GeSc$_{2}$Te$_{4}$ (Cccm) by PET-OMat-S (machine-learned potential) => volume of the conventional unit cell (28 atoms) 828.6 Å³